Q: What does AM05 give for tetragonal Ca6SnSiO2 [P4/mmm]?
A: The volume of the conventional unit cell is 211.7 Å³ and the number of formula units Z is 1.

Task: estimate the r²SCAN+D3(BJ) result for orthorhombic La2SeSTe4 [Amm2].
Answer: conventional cell volume 467.1 Å³ and number of formula units Z 2

Task: estimate the PBEsol result for rhombohedral Zn2AlGa3O8 [R-3m].
Answer: unit cell volume (hexagonal axes) 425.6 Å³ and number of formula units Z 3

Task: estimate the LDA result for Al2SSe2 [Cm].
Answer: unit cell volume 225.5 Å³ and number of atoms in the cell 10

Task: estimate the PBEsol result for tetragonal MgZnO2 [P4/mmm].
Answer: conventional cell volume 38.17 Å³, number of formula units Z 1 and volume per atom 9.542 Å³

Task: estimate the r²SCAN+U result for CaCoSi2O6 [C2/c].
Answer: cell volume V (Z = 4) 445.2 Å³ and volume per atom 11.13 Å³

Q: What does vdW-DF2 give for Mn3Pb [P63/mmc]?
A: The cell volume V (8 atoms) is 132.4 Å³ and the volume per atom is 16.55 Å³.

Task: estimate the LDA result for orthorhombic BaSn2 [Imma].
Answer: cell volume 380.5 Å³, number of atoms in the cell 12 and volume per atom 31.71 Å³

Task: estimate the r²SCAN result for tetragonal Sc3ZnH4 [P4/mmm].
Answer: volume of the conventional unit cell 90.96 Å³ and number of atoms in the cell 8

Q: What does r²SCAN give for CaAu12In6 [R-3]?
A: The volume of the conventional unit cell (hexagonal axes, Z = 3) is 1166 Å³.

Task: estimate the optB88-vdW result for tetragonal TaRhNiCu [I-4m2].
Answer: cell volume V 109.0 Å³ and number of atoms in the cell 8

Task: estimate the rMS-RPBEl result for tetragonal Sc2RuPd [P4/mmm].
Answer: cell volume V 69.16 Å³ and number of formula units Z 1

Q: What does r²SCAN+rVV10 give for tetragonal Ra2HfSe2S2 [I4/mmm]?
A: The conventional cell volume is 415.8 Å³, the number of formula units Z is 2 and the volume per atom is 29.70 Å³.

Q: What does r²SCAN+U+rVV10 give for monoclinic Mn2WO7 [P2_1/c]?
A: The unit-cell volume (40 atoms) is 402.0 Å³.

Q: What does r²SCAN give for Cs2Mg(TeO3)2 [R-3m]?
A: The unit cell volume (hexagonal axes) is 628.0 Å³ and the number of atoms in the cell is 33.

Task: estimate the r²SCAN result for monoclinic Sc4Mn4Si3Ge [Pm].
Answer: cell volume 203.6 Å³ and number of formula units Z 1

Q: What does r²SCAN+rVV10 give for monoclinic Y4Co4InGa [C2]?
A: The unit-cell volume is 379.4 Å³, the number of atoms in the cell is 20 and the volume per atom is 18.97 Å³.

Task: estimate the PBEsol result for Ga2AlAs2Sb [P3m1].
Answer: volume of the unit cell (Z = 2) 298.8 Å³

Q: What does r²SCAN+rVV10 give for Ba(H2Se)(SeH)2 [Pmc21]?
A: The volume of the conventional unit cell (Z = 2) is 324.8 Å³ and the volume per atom is 20.30 Å³.

Q: What does PBE give for TaNbO5 [Pmm2]?
A: The unit cell volume (Z = 2) is 199.1 Å³ and the volume per atom is 14.22 Å³.

Q: What does rev-vdW-DF2 give for hexagonal CsAs4N3O6 [P6/mmm]?
A: The cell volume V is 246.0 Å³ and the number of atoms in the cell is 14.

Q: What does PBEsol give for cubic Nb4Rh4Sn3Sb [P-43m]?
A: The volume of the unit cell (Z = 1) is 230.4 Å³.

Task: estimate the r²SCAN result for Sr4Au2N [I4/mmm].
Answer: cell volume V 412.3 Å³ and number of atoms in the cell 14

Q: What does r²SCAN give for Li4OS [P-43m]?
A: The volume of the conventional unit cell (Z = 1) is 102.4 Å³.